First-principles data

r2SCAN predicts that orthorhombic Sr3Mg4Au4 in Immm has a mean Sr Bader volume of 20.1 Å3, a mean Mg Bader volume of 8.9 Å3 and a mean Au Bader volume of 44.9 Å3.

r2SCAN+rVV10 predicts that defect chalcopyrite ZnGa2Te4 has a mean Zn Bader volume of 17.1 Å3, a mean Ga Bader volume of 18.0 Å3 and a mean Te Bader volume of 39.3 Å3.

r2SCAN predicts that monoclinic LiLaS2 in P21/c has a mean Li Bader volume of 3.6 Å3, a mean La Bader volume of 21.1 Å3 and a mean S Bader volume of 31.6 Å3.

r2SCAN predicts that LaAu6 in C2/c has a mean La Bader volume of 20.1 Å3 and a mean Au Bader volume of 20.1 Å3.

r2SCAN+rVV10 predicts that monoclinic IrPtBi4 in P2/m has a mean Ir Bader volume of 23.2 Å3, a mean Pt Bader volume of 23.7 Å3 and a mean Bi Bader volume of 27.1 Å3.

r2SCAN predicts that monoclinic BaTl4 in C2/m has a mean Ba Bader volume of 30.4 Å3 and a mean Tl Bader volume of 32.8 Å3.

r2SCAN+rVV10 predicts that rhombohedral Cs6PaO6 in R-3 has a mean Cs Bader volume of 34.2 Å3, a mean Pa Bader volume of 15.8 Å3 and a mean O Bader volume of 16.4 Å3.

r2SCAN gives rhombohedral Ca2Pt6SiB in R-3m a mean Ca Bader volume of 12.8 Å3, a mean Pt Bader volume of 21.8 Å3, a mean Si Bader volume of 10.7 Å3 and a mean B Bader volume of 5.4 Å3.

r2SCAN predicts that tetragonal Ca3Rh2Cu in P4/mmm has a mean Rh Bader volume of 27.9 Å3, a mean Cu Bader volume of 26.6 Å3 and a mean Ca Bader volume of 13.3 Å3.

r2SCAN predicts that tetragonal ordered Sr0.5Ca0.5Si2 in I-4m2 has a mean Sr Bader volume of 18.2 Å3, a mean Ca Bader volume of 14.3 Å3 and a mean Si Bader volume of 24.3 Å3.

r2SCAN predicts that orthorhombic YNi5Zn7 in Imm2 has a mean Y Bader volume of 14.5 Å3, a mean Ni Bader volume of 13.1 Å3 and a mean Zn Bader volume of 13.5 Å3.

r2SCAN+rVV10 gives Na3LiPu2Te6 in C2/m a mean Na Bader volume of 10.1 Å3, a mean Li Bader volume of 4.4 Å3, a mean Pu Bader volume of 21.9 Å3 and a mean Te Bader volume of 48.7 Å3.

r2SCAN predicts that monoclinic La2Fe2P2N in C2/m has a mean La Bader volume of 20.8 Å3, a mean Fe Bader volume of 11.6 Å3, a mean P Bader volume of 22.5 Å3 and a mean N Bader volume of 12.7 Å3.

r2SCAN gives Ti2SnS4 in C2/m a mean Ti Bader volume of 9.1 Å3, a mean Sn Bader volume of 25.5 Å3 and a mean S Bader volume of 25.6 Å3.

r2SCAN gives orthorhombic Sc6Ni2Ga in Immm a mean Sc Bader volume of 15.1 Å3, a mean Ni Bader volume of 25.3 Å3 and a mean Ga Bader volume of 35.2 Å3.

r2SCAN+U gives trigonal RbPbNpCl6 in P-31c a mean Rb Bader volume of 30.2 Å3, a mean Pb Bader volume of 24.7 Å3, a mean Np Bader volume of 21.3 Å3 and a mean Cl Bader volume of 37.2 Å3.

r2SCAN predicts that tetragonal MgIr3In2 in P4/mmm has a mean Mg Bader volume of 4.9 Å3, a mean Ir Bader volume of 21.5 Å3 and a mean In Bader volume of 13.5 Å3.

r2SCAN predicts that UOs2Si2 in I4/mmm has a mean U Bader volume of 19.4 Å3, a mean Os Bader volume of 20.4 Å3 and a mean Si Bader volume of 11.6 Å3.

r2SCAN+rVV10 gives RaFe2Se3 in Pm a mean Ra Bader volume of 32.0 Å3, a mean Fe Bader volume of 12.6 Å3 and a mean Se Bader volume of 31.9 Å3.

r2SCAN gives orthorhombic Ba3Y2MoO9 in Immm a mean Ba Bader volume of 23.7 Å3, a mean Y Bader volume of 11.8 Å3, a mean Mo Bader volume of 8.4 Å3 and a mean O Bader volume of 14.4 Å3.

r2SCAN gives tetragonal Sr4Zn3In in I4/mmm a mean Sr Bader volume of 22.1 Å3, a mean Zn Bader volume of 36.8 Å3 and a mean In Bader volume of 45.2 Å3.

r2SCAN+rVV10 predicts that orthorhombic C5H4O3 in P212121 has a mean C Bader volume of 8.3 Å3, a mean H Bader volume of 5.8 Å3 and a mean O Bader volume of 16.5 Å3.

r2SCAN+rVV10 predicts that CuPtS4 in C2/c has a mean Cu Bader volume of 13.7 Å3, a mean Pt Bader volume of 23.9 Å3 and a mean S Bader volume of 22.1 Å3.

r2SCAN gives MgCuZn in P-4m2 a mean Mg Bader volume of 6.4 Å3, a mean Cu Bader volume of 18.7 Å3 and a mean Zn Bader volume of 19.6 Å3.